Calculated properties

r²SCAN+rVV10 predicts that ZrTiSe4 (P2/m) has an occupation n_4d per Zr atom of 2.7, an occupation n_3d per Ti atom of 2.6, an E_F-referenced center of mass of the occupied Ti 3d partial DOS of -2.97 eV, an occupation n_4p per Se atom of 4.5 and an E_F-referenced center of mass of the occupied Se 4p partial DOS of -2.88 eV.
r2SCAN predicts that AlPdSm (Pnma) has a main component V_zz of the EFG tensor at Pd of 15.2 ×10²¹ V/m², an asymmetry parameter of the electric field gradient at Pd of 0.26, an absolute value of the nuclear quadrupole coupling constant of palladium of 242 MHz, a maximum palladium nuclear quadrupole resonance (NQR) frequency of 71.6 MHz, a main component V_zz of the EFG tensor at Al of -1.18 ×10²¹ V/m² and an asymmetry parameter of the electric field gradient at Al of 0.16.
r2SCAN gives V_N-mediated As_N diffusion in AlN (+1 charge state) a migration energy barrier E_m parallel to the (0 0 1) plane of 4.89 eV, a highest saddle-point energy for solute jumps of 3.44 eV and an upper limit of the migration energy for three-dimensional diffusion of 5.06 eV.
HSE06 gives Cd4Mg2Se5S (P1) (lattice parameters set to Mg2Hg4Se5S values) an average distance from each atom to its closest neighbor of 2.575 angstrom and a ⟨d⟩ from the Cd site to its 4 NNs of 2.647 angstrom.